Simulation summary

[r²SCAN+rVV10] C:H glass (5 at.% H, ρ = 2.440 g/cm³) (remark: a learned potential made the glass; this method failed its lab check; its conductivities tend to be low): Allen-Feldman thermal conductivity at 100 K = 0.472 W/(m K), Allen-Feldman thermal conductivity at 150 K = 0.869 W/(m K), Allen-Feldman thermal conductivity at 200 K = 1.26 W/(m K), Allen-Feldman thermal conductivity at 250 K = 1.62 W/(m K), Allen-Feldman thermal conductivity at 400 K = 2.39 W/(m K), Allen-Feldman thermal conductivity at 500 K = 2.71 W/(m K)
[r²SCAN+rVV10] amorphous Ge30Sb21S49 (remark: a learned potential made the glass; this method failed its lab check; its conductivities tend to be low): Allen-Feldman thermal conductivity at 100 K = 0.163 W/(m K), Allen-Feldman thermal conductivity at 150 K = 0.179 W/(m K), Allen-Feldman thermal conductivity at 200 K = 0.187 W/(m K), Allen-Feldman thermal conductivity at 250 K = 0.191 W/(m K), Allen-Feldman thermal conductivity at 400 K = 0.196 W/(m K), Allen-Feldman thermal conductivity at 500 K = 0.198 W/(m K)